First-principles data

At the r2SCAN level, Na2CdSnSe4 (space group I-4, no. 82) shows a calculated minimum direct band gap of 1.857 eV.
According to LDA, AgTaO3 (space group C2/m, no. 12) has a calculated minimum direct band gap of 1.758 eV.